Simulation summary

SiO2 (silicon(IV) oxide) (I-42d) by r2SCAN -> isotope-pure κ_ph at T = 300 K, averaged over directions (BTE, r2SCAN) 11.01 W/(m·K), four-phonon scattering rate of heat-carrying phonons normalized to their total rate at 300 K (Boltzmann equation, r2SCAN functional) 32 %
LiRuP (P4/nmm) by PBEsol with the coupling to phonons -> electronic specific heat coefficient γ 2.70 mJ/(mol K²)